DFT results

r²SCAN run on GaGe2Pd8 (Immm, #71) finished: density = 10.70 g/cm³, energy above competing phases = 28 meV/atom, cohesive energy = 4.41 eV/atom, states at Fermi level = 0.29 per eV per atom
r²SCAN+U run on Sr3NiO4 (Pmmn) finished: density = 5.37 g/cm³, energy above competing phases = 37 meV/atom
HSE run on O2STm2 (P-3m1, #164) finished: density = 8.61 g/cm³, energy above competing phases = -96 meV/atom; vs measured: density 8.59 g/cm³ (X-ray)
r²SCAN+rVV10 run on glassy 57SiO2·43CaO (remark: a learned potential made the glass) finished: density = 2.694 g/cm³, Young's modulus = 65.406 GPa, mean coordination of the cations = 4.879, mean bond length = 2.028 Å, formation energy = -3.169 eV/atom
r²SCAN run on alpha-BaZn2As2 (Pnma) finished: density = 5.99 g/cm³, energy above competing phases = -113 meV/atom, cohesive energy = 2.98 eV/atom
r²SCAN+rVV10 run on AgHg2GaTe4 (I-42m) finished: density = 6.98 g/cm³, energy above competing phases = 3 meV/atom, cohesive energy = 2.44 eV/atom
r²SCAN run on ClHP2Pt2S2 (Pc, #7) finished: density = 5.63 g/cm³, energy above competing phases = 14 meV/atom, cohesive energy = 4.06 eV/atom
r²SCAN run on C16FeNb8Ti7 (P-1, #2), spin-unpolarized finished: density = 6.49 g/cm³, cohesive energy = 7.28 eV/atom, states at Fermi level = 0.282 per eV per atom
r²SCAN run on AsCu3PY (P3m1, #156), SL with (m, n) = (1, 1) finished: density = 6.863 g/cm³, mean distance to the nearest neighbour = 2.504 Å, lattice constant a = 4.021 Å, lattice constant c = 6.662 Å, mean distance from P to its 3 nearest neighbours = 2.370 Å, mean distance from As to its 3 nearest neighbours = 2.440 Å
r²SCAN run on Nb2O12Sr6Zn (C2/m, #12) finished: density = 5.32 g/cm³
r²SCAN run on CuDySb2 (P4/nmm, #129) finished: density = 8.60 g/cm³
r²SCAN+rVV10 run on glassy 49.5HfO2·40.7ZrO2·9.9Sc2O3 (remark: a learned potential made the glass) finished: density = 7.28 g/cm³
r²SCAN run on Ag15InS16Se8Sn7Tc (P1, #1) finished: density = 5.14 g/cm³, energy above competing phases = 77 meV/atom, cohesive energy = 3.25 eV/atom
r²SCAN+rVV10 run on Ag2O5S2 (P1, #1) finished: density = 4.83 g/cm³, energy above competing phases = 22 meV/atom, cohesive energy = 3.94 eV/atom
a learned potential run on amorphous Si89Mg11 oxide finished: density = 2.237 g/cm³, number density = 67.226 atoms/nm³, mean coordination of the cations = 4.044
r²SCAN+rVV10 run on HfNiSe4 (P2_1/m, #11) finished: density = 6.91 g/cm³, energy above competing phases = 117 meV/atom, cohesive energy = 4.56 eV/atom, states at Fermi level = 0.23 per eV per atom
r²SCAN run on GeV5 (Cmmm, #65) finished: density = 6.80 g/cm³, energy above competing phases = 49 meV/atom, cohesive energy = 4.76 eV/atom, states at Fermi level = 0.73 per eV per atom
r²SCAN run on CdPd3Sr3 (Cmcm, #63) finished: density = 6.30 g/cm³, energy above competing phases = 0 meV/atom, cohesive energy = 3.29 eV/atom, states at Fermi level = 0.42 per eV per atom
r²SCAN run on Sc2TaNb20S40 (P-1) finished: density = 4.60 g/cm³, cohesive energy = 5.53 eV/atom, states at Fermi level = 0.393 per eV per atom
HSE run on As2Na3Rb3 (R-3m, #166) finished: density = 2.612 g/cm³, mean distance to the nearest neighbour = 3.138 Å, lattice constant a = 6.496 Å, lattice constant c = 24.80 Å, mean distance from Rb to its 13 nearest neighbours = 4.064 Å
r²SCAN run on Li4O4Zr (Cmcm, #63) finished: density = 3.19 g/cm³, energy above competing phases = 58 meV/atom, cohesive energy = 5.18 eV/atom; vs measured: Li4O4Zr (monoclinic, Cc): density 3.86 g/cm³
r²SCAN+rVV10 run on glassy 86.9Y2O3·13.1HfO2 (remark: a learned potential made the glass) finished: density = 5.50 g/cm³
r²SCAN+rVV10 run on glassy Si0.51Sr0.3Zr0.19O1.258N0.295 (remark: a learned potential made the glass) finished: density = 3.76 g/cm³
r²SCAN run on CaSbZr (P4/nmm, #129) finished: density = 5.23 g/cm³, energy above competing phases = 17 meV/atom, cohesive energy = 4.35 eV/atom, states at Fermi level = 0.27 per eV per atom